Calculated properties

With DFT-PBEsol, we obtain for Mn2Ir3Zn in P4/mmm (remark: not the ground state) a conventional cell volume of 76.86 Å³, a number of atoms in the cell of 6 and a volume per atom of 12.81 Å³.